Calculated properties

r²SCANh gives MgGa₆Al₅Nb₃O₂₄ (Cm) a volume of 10.9 Å³ per atom.

MS-B86bl gives Au₇Al₃ (C2/m) a density of states within about 0.2 eV of the Fermi level of 0.247 states/eV per atom.

r2SCAN gives 2H-CuInO₂ a gap slope with pressure of 26.3 meV/GPa, a computed gap slope with log volume of -3.50 eV, a computed least direct gap slope with log volume of -4.02 eV and a hydrostatic bulk modulus of 133 GPa.

PBEsol gives rh-In₂O₃ (biaxially strained by +1.5% in the (11-20) plane, cell otherwise fixed) (remark: doubtful) a static permittivity of 14.2.

r²SCAN+rVV10 predicts that ScZrTe₂ (P4mm) has a volume of 25.9 Å³ per atom.

r²SCAN+rVV10 gives RbGeTe₃ (P-1) an energy above hull of 8 meV/atom, a cohesive energy of 2.97 eV/atom, a density of 4.85 g/cm³ and a formation energy with spin-orbit coupling of -0.485 eV/atom.

r²SCAN+rVV10 gives Rb₂TeBr₂Cl₄ (I4/m) an energy of formation of -1.43 eV per atom.

r²SCAN+rVV10 predicts that Ba6Te2Se3S (C2/m) (at 600 K) has a cubic forces at classical thermal displacements percent of harmonic of 27, a four phonon percent of heat carrying phonons scattering of 16 and a tunnelling percent of conductivity of 15.

r2SCAN predicts that Rb4Ge3Si (P-43n) has a net moment of 0.00 μB per atom.

r²SCAN with HSE06 band edges predicts that a BiOs electrode on a-HfO₂ (remark: a learned potential made the glass; doubtful) has a hole barrier of 3.577 eV.

r2SCAN predicts that Ca2Au6Si (Fm-3m) has an electrons per atom (filled shells, Au 5d) of 9.7, a band centre from the Fermi level (filled shells, Au 5d) of -4.85 eV, an electrons per atom (filled shells, Si 3p) of 3.2 and a band centre from the Fermi level (filled shells, Si 3p) of -4.59 eV.

r²SCAN+rVV10 gives C₁₈H₁₆O₂ (P2₁/c) a hole mass (at 5° from c) of 1.6 m_e, a hole mass (along b) of 13 m_e and a hole mass (at 5° from the normal to the bc plane) of 31 m_e.

r²SCAN shifted to the HSE06 gap predicts that Na₃Np₂PuS₆ (C2/m) has a computed onset above band gap of 0.40 eV, an onset of direct absorption at 10 per μm of 1.87 eV, a direct absorption at 589 nm of 24 per μm and an efficiency of an ideal solar cell 0.5 μm thick by direct absorption of 20.2 %.

r2SCAN predicts that Zr₃NiRhAuZn₃ (P-6) has a colour CIELAB (L*) of 81, a colour CIELAB (a*) of -4, a colour CIELAB (b*) of 4 and a colour CIELAB (C*) of 5.

r²SCAN+rVV10 gives CaO₃ (Aea2) a volume of 11.9 Å³ per atom.

r²SCAN+rVV10 gives a-Ge–Sb–Te (6 at.% Ge, 37 at.% Sb and 57 at.% Te) (remark: a learned potential made the glass) a density of 5.795 g/cm³, a Young's modulus of 20.942 GPa, a mean coordination of 2.723, a mean bond length of 2.878 Å and a formation energy of 0.020 eV/atom.

r²SCAN+rVV10 gives Sr₅Sn₂As₆ (Pbam) (evaluated at temperature T = 600 K) a cubic forces at classical thermal displacements percent of harmonic of 28, a four phonon percent of heat carrying phonons scattering of 9 and a tunnelling percent of conductivity of 19.

r2SCAN gives ZrNiAl-type LaPtSn a superconducting temperature at other mu star (0.10) of 0.00 K and a superconducting temperature at other mu star (0.16) of 0.00 K.

r2SCAN predicts that Ti₅Fe₃C (P4/mmm) has a bulk modulus of 131 GPa.

r2SCAN gives La2AgZn4Si3 (P-4m2) a resistivity times mean free path along worst axis of 85.7 ×10⁻¹⁶ Ω m².

r²SCAN and PBEsol+U gives MgMn₂Se₃ (Immm) a highest polar longitudinal frequency of 269 cm-1.

r2SCAN gives Fe2NiIr5 (I4/mmm) a log moment slope with log volume of 0.71 and a hydrostatic bulk modulus of 289 GPa.

r2SCAN predicts that Pd₂ZrO₆ (P-31m) has an electronic permittivity of 8.74, an ionic permittivity of 14.2, a refractive index of 2.96, a birefringence of 0.305, a reflectance below the gap of 0.244 and an electronic polarisability of 17.5 Å³ per formula unit.

r²SCAN, against HSE06's band edges gives As replacing Se in MgZnSeS (P3m1) a defect's acceptor level, above the valence-band top of 1.17 eV and a defect's deepest level, from the nearer band edge of 1.17 eV.